Computed values

## TiZrGe (Ima2)
DFT (PBEsol) results
unit cell volume (12 atoms): 212.6 Å³
volume per atom: 17.71 Å³

## Au₃Sn (I4/mmm)
r2SCAN meta-GGA results
conventional cell volume: 152.7 Å³
number of atoms in the cell: 8

## InAuMg (P6̄2m)
r2SCAN meta-GGA results
conventional cell volume: 183.6 Å³
number of formula units Z: 3

## RhBiS (P2₁3)
r2SCAN+rVV10 results
volume of the conventional unit cell: 233.4 Å³
number of atoms in the cell: 12
volume per atom: 19.45 Å³